| formula | symmetry | method | total magnetic moment per formula unit [μB] |
|---|---|---|---|
| TiVW2 | No. 216 | r2SCAN | 0.00 |